Computed values

With r2SCAN+rVV10, we obtain for C24H22O12P4Rb2 (P-1) a computed E_gap of 3.22 eV.
With DFT-HSE06, we obtain for In2HfS3 (P21/m) a computed E_gap of 0.13 eV.